Simulation summary

Within r2SCAN+rVV10, monoclinic Au3Bi2Sn2 in C2/m is found to have a shear modulus of 19.2 GPa, a Young's modulus of 52.8 GPa, a Poisson ratio of 0.37, a density of 11.6 g/cm³, a hydrostatic bulk modulus of 67.2 GPa and a universal anisotropy index of 0.48.
Within DFT-r2SCAN, hexagonal B4CaMo in P6/mmm is found to have a shear modulus of 197 GPa, a Young's modulus of 446 GPa, a Poisson ratio of 0.13, a density of 4.95 g/cm³, a hydrostatic bulk modulus of 200 GPa and a universal anisotropy index of 0.16.
Within DFT-r2SCAN, ScMo2N3 in R32 is found to have a shear modulus of 232 GPa and a Young's modulus of 559 GPa.
Within DFT-r2SCAN, tetragonal ordered Ag3In0.5Al0.5 in P4/mmm is found to have a shear modulus of 23.7 GPa, a Young's modulus of 65.8 GPa, a Poisson ratio of 0.39, a density of 9.36 g/cm³, a hydrostatic bulk modulus of 99.7 GPa and a universal anisotropy index of 5.4.